Computed values

Calculations on AgSnF6 (space group P-1, triclinic) with MACE-MPA-0 (machine-learned potential) yield a cell volume (8 atoms) of 134.0 Å³ and a volume per atom of 16.75 Å³.

Calculations on TiGe2 (space group I4/mmm, tetragonal) with PET-OMAD-S (machine-learned potential) yield a cell volume of 94.14 Å³ and a number of formula units Z of 2.